DFT results

CoH6NaSr [F-43m, cubic] was studied in r2SCAN + spin-orbit coupling, where its valence-band split-off energy equals 0.10 eV, its hole-band spin splitting equals 8 meV and its CB spin splitting equals 0.00 meV.
AgLiSe4Tl2 [I-4, tetragonal] was studied in r2SCAN + spin-orbit coupling, where its valence-band split-off energy equals 0.25 eV, its hole-band spin splitting equals 0.00 meV, its valence-band spin-splitting coefficient α equals 0.09 eV Å, its CB spin splitting equals 0.00 meV and its spin-splitting coefficient αCB equals 0.15 eV Å.